rhombohedral La2ZnNiO6 (space group R-3) by r2SCAN, harmonic, at constant volume → harmonic heat capacity at 298 K by r2SCAN 200 J/(mol K)